Computed values

Task: estimate the DFT (PBEsol) result for TlSe-type InTlTe2 [I4/mcm].
Answer: unit-cell volume 468.7 Å³ and number of formula units Z 4

Q: What does PBE0 give for KSeAsS [Cc]?
A: The unit-cell volume is 529.1 Å³, the number of formula units Z is 4 and the volume per atom is 33.07 Å³.